Calculated properties

SrSiB2O6 (R-3, rhombohedral)
functional: DFT (PBE)
conventional cell volume (hexagonal axes, Z = 3): 314.1 Å³